r2SCAN+rVV10 predicts that K2UZr2Se6 (#12) has an electrons per atom (filled shells, Se 4p) of 4.7 and a band centre from the Fermi level (filled shells, Se 4p) of -3.77 eV. r2SCAN+rVV10 gives RbBi4S6 (#63) an electrons per atom (filled shells, Rb 4p) of 6.0, a band centre from the Fermi level (filled shells, Rb 4p) of -11.47 eV, an electrons per atom (filled shells, Bi 6s) of 1.9, a band centre from the Fermi level (filled shells, Bi 6s) of -11.41 eV, an electrons per atom (filled shells, Bi 6p) of 2.3 and an electrons per atom (filled shells, S 3p) of 4.7. r2SCAN+rVV10 gives BaCaCuSb2 (#36) an electrons per atom (filled shells, Ba 5p) of 6.0, a band centre from the Fermi level (filled shells, Ba 5p) of -13.49 eV, an electrons per atom (filled shells, Cu 3d) of 9.8, a band centre from the Fermi level (filled shells, Cu 3d) of -2.50 eV, an electrons per atom (filled shells, Sb 5s) of 1.8 and a band centre from the Fermi level (filled shells, Sb 5s) of -8.66 eV. r2SCAN gives YbRuB4 (#55) an electrons per atom (filled shells, Yb 5d) of 2.0, a band centre from the Fermi level (filled shells, Yb 5d) of -4.96 eV, an electrons per atom (filled shells, Yb 4f) of 13.5, a band centre from the Fermi level (filled shells, Yb 4f) of -0.78 eV, an electrons per atom (filled shells, Ru 4d) of 7.0 and a band centre from the Fermi level (filled shells, Ru 4d) of -3.33 eV. r2SCAN+rVV10 predicts that NaInSn2I6 (#146) has an electrons per atom (filled shells, I 5p) of 5.3 and a band centre from the valence band top (filled shells, I 5p) of -2.56 eV. r2SCAN+rVV10 gives C26H24Cl2CoN8O10S2 (#2) an electrons per atom (filled shells, Co 3d) of 7.2, a band centre from the valence band top (filled shells, Co 3d) of -1.84 eV, an electrons per atom (filled shells, C 2p) of 2.6, a band centre from the valence band top (filled shells, C 2p) of -5.50 eV, an electrons per atom (filled shells, O 2p) of 4.7 and a band centre from the valence band top (filled shells, O 2p) of -4.26 eV. r2SCAN gives YTi2Al5 (I4/mmm) an electrons per atom (filled shells, Y 4d) of 2.7, a band centre from the Fermi level (filled shells, Y 4d) of -2.22 eV, an electrons per atom (filled shells, Ti 3d) of 3.0, a band centre from the Fermi level (filled shells, Ti 3d) of -1.40 eV, an electrons per atom (filled shells, Al 3p) of 2.2 and a band centre from the Fermi level (filled shells, Al 3p) of -2.91 eV. r2SCAN predicts that CuAu2 (#139) has an electrons per atom (filled shells, Cu 3d) of 9.8, a band centre from the Fermi level (filled shells, Cu 3d) of -2.48 eV, an electrons per atom (filled shells, Au 5d) of 9.8 and a band centre from the Fermi level (filled shells, Au 5d) of -4.60 eV. r2SCAN gives LaPd2Ag (#59) an electrons per atom (filled shells, Ag 4d) of 9.8 and a band centre from the Fermi level (filled shells, Ag 4d) of -5.05 eV. r2SCAN+rVV10 gives C19H18ClNO (#2) an electrons per atom (filled shells, C 2p) of 2.8, a band centre from the valence band top (filled shells, C 2p) of -4.47 eV, an electrons per atom (filled shells, H 1s) of 0.7, a band centre from the valence band top (filled shells, H 1s) of -5.59 eV, an electrons per atom (filled shells, O 2p) of 4.7 and a band centre from the valence band top (filled shells, O 2p) of -3.49 eV. r2SCAN gives Ba5Sr12Ca (Cmmm) an electrons per atom (filled shells, Ba 5p) of 6.0 and a band centre from the Fermi level (filled shells, Ba 5p) of -14.69 eV. r2SCAN predicts that CaPtF6 (C2/m) has an electrons per atom (filled shells, Pt 5d) of 7.3, a band centre from the valence band top (filled shells, Pt 5d) of -3.13 eV, an electrons per atom (filled shells, F 2p) of 5.6 and a band centre from the valence band top (filled shells, F 2p) of -3.39 eV. r2SCAN gives YIrGa4 (#63) an electrons per atom (filled shells, Ga 4p) of 2.0 and a band centre from the Fermi level (filled shells, Ga 4p) of -3.66 eV. r2SCAN gives Sr3Ag2Fe2O5Se2 (I4/mmm) an electrons per atom (filled shells, Ag 4d) of 9.9, a band centre from the valence band top (filled shells, Ag 4d) of -3.84 eV, an electrons per atom (filled shells, Fe 3d) of 5.8, a band centre from the valence band top (filled shells, Fe 3d) of -4.51 eV, an electrons per atom (filled shells, O 2p) of 5.2 and a band centre from the valence band top (filled shells, O 2p) of -3.33 eV. r2SCAN predicts that CeHfGe2O8 (I-4m2) has an electrons per atom (filled shells, Ge 4s) of 0.5, a band centre from the valence band top (filled shells, Ge 4s) of -6.67 eV, an electrons per atom (filled shells, Ge 4p) of 0.9, a band centre from the valence band top (filled shells, Ge 4p) of -3.72 eV, an electrons per atom (filled shells, O 2p) of 4.9 and a band centre from the valence band top (filled shells, O 2p) of -2.04 eV. r2SCAN gives La4CoBi (C2/m) an electrons per atom (filled shells, La 5d) of 2.3, a band centre from the Fermi level (filled shells, La 5d) of -1.63 eV, an electrons per atom (filled shells, La 4f) of 0.2, a band centre from the Fermi level (filled shells, La 4f) of -1.43 eV, an electrons per atom (filled shells, Co 3d) of 7.8 and a band centre from the Fermi level (filled shells, Co 3d) of -2.03 eV. r2SCAN gives EuSi2 (#141) an electrons per atom (filled shells, Eu 5d) of 1.9, a band centre from the Fermi level (filled shells, Eu 5d) of -3.31 eV, an electrons per atom (filled shells, Eu 4f) of 6.8, a band centre from the Fermi level (filled shells, Eu 4f) of -0.47 eV, an electrons per atom (filled shells, Si 3p) of 2.8 and a band centre from the Fermi level (filled shells, Si 3p) of -3.79 eV. r2SCAN predicts that Ti2MoFe (P4/mmm) has an electrons per atom (filled shells, Ti 3d) of 2.9, a band centre from the Fermi level (filled shells, Ti 3d) of -1.60 eV, an electrons per atom (filled shells, Mo 4d) of 5.5, a band centre from the Fermi level (filled shells, Mo 4d) of -1.80 eV, an electrons per atom (filled shells, Fe 3d) of 6.8 and a band centre from the Fermi level (filled shells, Fe 3d) of -2.08 eV. r2SCAN predicts that CsY(SO4)2 (P-3) has an electrons per atom (filled shells, O 2p) of 4.9 and a band centre from the valence band top (filled shells, O 2p) of -2.51 eV. r2SCAN gives Mn2GaGe (#107) an electrons per atom (filled shells, Ge 4s) of 1.5, a band centre from the Fermi level (filled shells, Ge 4s) of -8.77 eV, an electrons per atom (filled shells, Ge 4p) of 2.9 and a band centre from the Fermi level (filled shells, Ge 4p) of -3.79 eV. r2SCAN+rVV10 predicts that ordered Cs0.25Rb0.75Cl (#221) has an electrons per atom (filled shells, Cs 5p) of 6.0, a band centre from the valence band top (filled shells, Cs 5p) of -5.61 eV, an electrons per atom (filled shells, Rb 4p) of 6.0, a band centre from the valence band top (filled shells, Rb 4p) of -8.50 eV, an electrons per atom (filled shells, Cl 3p) of 5.8 and a band centre from the valence band top (filled shells, Cl 3p) of -0.49 eV. r2SCAN gives BaAlV2O8 (#164) an electrons per atom (filled shells, Ba 5p) of 5.9, a band centre from the Fermi level (filled shells, Ba 5p) of -10.23 eV, an electrons per atom (filled shells, Al 3p) of 0.6, a band centre from the Fermi level (filled shells, Al 3p) of -4.15 eV, an electrons per atom (filled shells, V 3d) of 3.0 and a band centre from the Fermi level (filled shells, V 3d) of -3.05 eV. r2SCAN+rVV10 gives Y8CP3Te4 (#166) an electrons per atom (filled shells, Y 4d) of 2.0, an electrons per atom (filled shells, C 2p) of 3.4, a band centre from the Fermi level (filled shells, C 2p) of -2.20 eV, an electrons per atom (filled shells, P 3p) of 4.0, a band centre from the Fermi level (filled shells, P 3p) of -3.26 eV and an electrons per atom (filled shells, Te 5s) of 1.6. r2SCAN gives Li4ZrS4 (#12) an electrons per atom (filled shells, Zr 4d) of 2.6, an electrons per atom (filled shells, S 3p) of 5.1 and a band centre from the valence band top (filled shells, S 3p) of -1.96 eV. r2SCAN predicts that Zr6NiAs2 (#189) has an electrons per atom (filled shells, As 4p) of 3.8 and a band centre from the Fermi level (filled shells, As 4p) of -3.80 eV. r2SCAN predicts that SrLaPt2In4 (#38) has an electrons per atom (filled shells, In 5s) of 1.2, a band centre from the Fermi level (filled shells, In 5s) of -5.79 eV, an electrons per atom (filled shells, In 5p) of 2.2 and a band centre from the Fermi level (filled shells, In 5p) of -2.81 eV. r2SCAN+rVV10 gives C8H24F6N7NiP (#2) an electrons per atom (filled shells, N 2p) of 3.5, a band centre from the valence band top (filled shells, N 2p) of -5.30 eV, an electrons per atom (filled shells, H 1s) of 0.6, a band centre from the valence band top (filled shells, H 1s) of -5.93 eV, an electrons per atom (filled shells, F 2p) of 5.4 and a band centre from the valence band top (filled shells, F 2p) of -6.29 eV. r2SCAN predicts that Y3Fe2 (P4/mbm) has an electrons per atom (filled shells, Y 4d) of 2.1, a band centre from the Fermi level (filled shells, Y 4d) of -1.50 eV, an electrons per atom (filled shells, Fe 3d) of 6.7 and a band centre from the Fermi level (filled shells, Fe 3d) of -2.48 eV. r2SCAN+rVV10 gives C18H10Br2N2O4 (#14) an electrons per atom (filled shells, C 2p) of 2.6, a band centre from the valence band top (filled shells, C 2p) of -5.41 eV, an electrons per atom (filled shells, H 1s) of 0.6, a band centre from the valence band top (filled shells, H 1s) of -6.30 eV, an electrons per atom (filled shells, O 2p) of 4.6 and a band centre from the valence band top (filled shells, O 2p) of -4.38 eV. r2SCAN gives FeNi2Pt8 (C2/m) an electrons per atom (filled shells, Fe 3d) of 6.4, a band centre from the Fermi level (filled shells, Fe 3d) of -3.97 eV, an electrons per atom (filled shells, Ni 3d) of 8.7, a band centre from the Fermi level (filled shells, Ni 3d) of -2.07 eV, an electrons per atom (filled shells, Pt 5d) of 9.0 and a band centre from the Fermi level (filled shells, Pt 5d) of -3.59 eV. r2SCAN predicts that Ca2Cu3Ge (#194) has an electrons per atom (filled shells, Cu 3d) of 9.8, a band centre from the Fermi level (filled shells, Cu 3d) of -3.11 eV, an electrons per atom (filled shells, Ge 4s) of 1.7, a band centre from the Fermi level (filled shells, Ge 4s) of -8.70 eV, an electrons per atom (filled shells, Ge 4p) of 4.0 and a band centre from the Fermi level (filled shells, Ge 4p) of -2.83 eV. r2SCAN+rVV10 predicts that C12H16Cl2N4O5 (P-1) has an electrons per atom (filled shells, N 2p) of 3.7, a band centre from the valence band top (filled shells, N 2p) of -5.93 eV, an electrons per atom (filled shells, Cl 3p) of 5.7 and a band centre from the valence band top (filled shells, Cl 3p) of -0.96 eV.